With DFT-PBEsol, we obtain for In₂Al₂P₃As (P4̄m2) (-1.5% uniaxial strain parallel to [110]) a lowest optical phonon at the zone centre (negative if imaginary) of 47.90 cm⁻¹. With DFT-PBEsol, we obtain for Ag₂Zn₂TeO₆ (C2/m) (at 16 GPa) a lowest optical phonon at the zone centre (negative if imaginary) of 24.98 cm⁻¹. With DFT-HSE06, we obtain for Cu3Au-type Mn₃Pt a lowest optical phonon at the zone centre (negative if imaginary) of 116.8 cm⁻¹. With MACE-MPA-0 (machine-learned potential), we obtain for VW₂ (I4/mmm) a lowest optical phonon at the zone centre (negative if imaginary) of 154.4 cm⁻¹. Calculations on Cd₃Hg₂S₄Te (Imm2) (at 1 GPa) with DFT-PBEsol yield a lowest optical phonon at the zone centre (negative if imaginary) of 15.26 cm⁻¹. Calculations on Ti₂Mn₂Ru (R3̄m) with DFT-PBEsol yield a lowest optical phonon at the zone centre (negative if imaginary) of 99.65 cm⁻¹. Calculations on In₄GaP₅ (I4̄) (-4.5% uniaxial strain parallel to [100]) with DFT-HSE06 yield a lowest optical phonon at the zone centre (negative if imaginary) of 81.21 cm⁻¹. Calculations on Li₅CuO₄ (C2/m) ((100) in-plane biaxial strain of -1.5%) with DFT-PBEsol yield a lowest optical phonon at the zone centre (negative if imaginary) of 244.0 cm⁻¹. With DFT-PBEsol, we obtain for BaScAu₂ (P4/mmm) a lowest optical phonon at the zone centre (negative if imaginary) of 61.05 cm⁻¹, a resistivity from phonons at 300 K (in the basal plane) of 35.31 μΩ cm, a resistivity from phonons at 300 K (along c) of 33.93 μΩ cm, an electron-phonon coupling constant λ of 0.559 and an electrons' mean free path at 300 K of 3.678 nm. With DFT-PBEsol, we obtain for LaPtSi₂ (R3̄m) a lowest optical phonon at the zone centre (negative if imaginary) of 111.2 cm⁻¹, a resistivity from phonons at 300 K (in the basal plane) of 21.44 μΩ cm, a resistivity from phonons at 300 K (along c) of 23.77 μΩ cm, an electron-phonon coupling constant λ of 0.358 and an electrons' mean free path at 300 K of 8.258 nm. With DFT-HSE06, we obtain for Ti2Co (I4/mcm) (on the lattice of Zr2Co) a lowest optical phonon at the zone centre (negative if imaginary) of -35.02 cm⁻¹. Calculations on Ba₃SrO₄ (Pm3̄m) (+4.5% shear deformation between [110] and [001]) with DFT-PBEsol yield a lowest optical phonon at the zone centre (negative if imaginary) of -94.70 cm⁻¹, a mean electronic relative permittivity of 4.203 and a long-wavelength refractive index (mean over directions) of 2.050. Calculations on AlAsO₄ (P3₁21) ((0001)-plane biaxial strain: +1.5%, cell clamped out of plane) with DFT-HSE06 yield a lowest optical phonon at the zone centre (negative if imaginary) of 43.83 cm⁻¹. Calculations on TaCu₃ (P6₃/mmc) with DFT-HSE06 yield a lowest optical phonon at the zone centre (negative if imaginary) of -48.87 cm⁻¹. With PET-OMat-S (machine-learned potential), we obtain for Ni3AgN (Pm-3m) (+1.5% biaxial strain in the (001) plane) a lowest optical phonon at the zone centre (negative if imaginary) of 129.2 cm⁻¹. Calculations on Pt₃SSe₂Te₃ (P3m1) (+3% strain along the [11̄00] axis, no transverse cell relaxation) with rVV10 yield a lowest optical phonon at the zone centre (negative if imaginary) of 22.07 cm⁻¹. With PET-OMat-S (machine-learned potential), we obtain for Mo₂Sn₃Sb (Fmm2) a lowest optical phonon at the zone centre (negative if imaginary) of 98.49 cm⁻¹. With PET-OMat-S (machine-learned potential), we obtain for SiGeN₂O (P1) a lowest optical phonon at the zone centre (negative if imaginary) of 148.2 cm⁻¹. Calculations on In3GaP2Sb2 (Cm) with SG4 yield a lowest optical phonon at the zone centre (negative if imaginary) of 29.12 cm⁻¹. Calculations on K₂PtS₂ (Immm) ((010) in-plane biaxial strain of +2%) with DFT-PBEsol yield a lowest optical phonon at the zone centre (negative if imaginary) of 84.17 cm⁻¹, a mean electronic relative permittivity of 5.633 and a long-wavelength refractive index (mean over directions) of 2.373. With DFT-PBEsol, we obtain for GaAl7N8 (P3m1) a lowest optical phonon at the zone centre (negative if imaginary) of 82.32 cm⁻¹, a mean lattice thermal conductivity at 300 K of 146.7 W/(m K), a lattice thermal conductivity across the c axis at 300 K of 188.9 W/(m K), a lattice thermal conductivity along the c axis at 300 K of 62.19 W/(m K) and a mean lattice thermal conductivity at 300 K with a single isotope of each element of 149.9 W/(m K). Calculations on MgYAu2 (Amm2) with WC (remark: doubtful: it relaxed to a cell whose proportions differ from the given one's by over 8%) yield a lowest optical phonon at the zone centre (negative if imaginary) of 67.48 cm⁻¹. Calculations on NiO (Fm3̄m) ((001)-plane biaxial strain: +1.6%, cell clamped out of plane) with rigid-ion Morse (force field) (remark: not the ground state) yield a lowest optical phonon at the zone centre (negative if imaginary) of 300.1 cm⁻¹. With DFT-HSE06, we obtain for InGaB2Sb4 (Amm2) a lowest optical phonon at the zone centre (negative if imaginary) of 31.64 cm⁻¹. With DFT-r2SCAN, we obtain for TaPd2 (Cmcm) (remark: doubtful) a lowest optical phonon at the zone centre (negative if imaginary) of 17.34 cm⁻¹. With DFT-PBEsol, we obtain for BaY₄Ca (P4/mmm) a lowest optical phonon at the zone centre (negative if imaginary) of 37.01 cm⁻¹. With MACE-MPA-0 (machine-learned potential), we obtain for MgY₂Au (P4/mmm) a lowest optical phonon at the zone centre (negative if imaginary) of 70.71 cm⁻¹. With DFT-r2SCAN, we obtain for La₃SbBiAs (C2/c) (at 0.5 GPa) a lowest optical phonon at the zone centre (negative if imaginary) of 65.70 cm⁻¹. Calculations on Pd4Se (P-421c) (+1.2% uniaxial strain along [001]) with DFT-PBEsol yield a lowest optical phonon at the zone centre (negative if imaginary) of 68.42 cm⁻¹. Calculations on BaCuAlSi₂ (I4̄m2) (-0.8% uniaxial strain parallel to [001]) with DFT (LDA) yield a lowest optical phonon at the zone centre (negative if imaginary) of 38.17 cm⁻¹. Calculations on Sr₂PtNiO₆ (R3̄) with PET-OMat-S (machine-learned potential) yield a lowest optical phonon at the zone centre (negative if imaginary) of 71.10 cm⁻¹. With MACE-MPA-0 (machine-learned potential), we obtain for PdIrSi2 (P4mm) a lowest optical phonon at the zone centre (negative if imaginary) of 94.78 cm⁻¹.